Computed values

We ran DFT (r2SCAN) on Y2Pt7Al12 [#174] and found that its unit-cell volume (Z = 1) is 350.7 Å³ and its volume per atom is 16.70 Å³.